crystal & symmetry & functional & computed band gap at 300 K [eV] \\
\hline
antifluorite Li2Te & Fm-3m & HSE06's gap, shifted by Allen-Heine-Cardona theory (PBEsol) and a learned potential's expansion (of a structure that only it relaxed) & 3.02 \\